First-principles data

Within r²SCAN with HSE06 band edges, the point defect Sr(Ag) in AgBiF4 (No. 123) (in the growth that favours it most) is found to have a formation energy (E_F = E_g/2) of 0.79 eV.
SiGeN2O (P1) (-0.75% biaxial strain in the (001) plane) was studied in HSE06, where its V/N equals 12 Å^3/atom.
La2RhIr3Sn4 (No. 115) was studied in r2SCAN, where its ρλ along the worst axis equals 48.6 ×10⁻¹⁶ Ω m².
Sb-121 Moessbauer spectrometry of ScPt9Sb2 (No. 123) was studied in r2SCAN, where its Sb isomer shift δ (vs. InSb) equals 0.78 mm/s, its quadrupole coupling eQV_zz at the Sb site equals -1.08 mm/s, its principal component of the electric field gradient at the antimony site equals 2.47 ×10²¹ V/m² and its quadrupole asymmetry parameter for antimony equals 0.00.
La4B4Cl5 (C2/m) was studied in r2SCAN, where its density of states at the Fermi level equals 0.067 per eV per atom.
Within r²SCAN, harmonic, La2Ir3Ge5 (Ibam) is found to have a maximum phonon frequency (r2SCAN) of 266 cm^-1, a DFT (r2SCAN) frequency of the lowest-lying period-doubling lattice mode (imaginary taken as negative) of 47 cm^-1, an upper-to-lower edge frequency ratio of the lowest phonon band gap (r2SCAN, 1 if no gap) of 1, a 1D u_rms(Ge) at 0 K (r2SCAN) of 0.0393 Å, an average vibrational frequency of Ge (r2SCAN) of 176 cm^-1 and a germanium mean force constant ⟨F⟩ calculated with r2SCAN of 146 N/m.
BaMoO4(001) deposited on LaYO3(100) was studied in r²SCAN+rVV10, where its separation work equals 0.964 J/m^2, its shortest nearest-neighbour distance across the interface equals 2.39 Å and its interface dipole equals 0.0150 eV.
Within r2SCAN, Mg12In6Al (No. 148) is found to have a principal component of the electric field gradient at the indium site of 6.44 ×10²¹ V/m², a quadrupole asymmetry parameter for indium of 0.37, an absolute value of eQV_zz/h at the indium nucleus of 120 MHz, a frequency of the uppermost In NQR line of 19.8 MHz, a principal component of the electric field gradient at the aluminum site of 2.67 ×10²¹ V/m² and a quadrupole asymmetry parameter for aluminum of 0.00.